Simulation summary

half-Heusler TiCoSb (F-43m), -1.2% uniaxial strain along [110] / DFT (PBEsol) / static dielectric constant κ: 30.4
AlGaN2 (Cm) / DFT (PBE) / static dielectric constant κ: 9.7
BeZnS2 (P-4m2) / DFT (PBEsol) / static dielectric constant κ: 8.3
cubic sodium thiophosphate / r2SCAN+rVV10 / static dielectric constant κ: 10.2